| Crystal | experiment | Functional | Remark | Result |
|---|---|---|---|---|
| melt-quenched amorphous Te0.78Ge0.14As0.08 | - | r²SCAN+rVV10 | a learned potential made the glass | mass density 5.44 g/cm^3 |
| cubic sodium monosulfide | bulk modulus 49.4 GPa (antifluorite, isothermal, literature value used as model input) | AM05 | - | bulk modulus B_0 28 GPa |